Within DFT (LDA), strontium rhodium antimonide (SrRh$_{2}$Sb$_{2}$) (P3$_{2}$21) is found to have a unit-cell volume of 351.4 Å³ and a number of atoms in the cell of 15.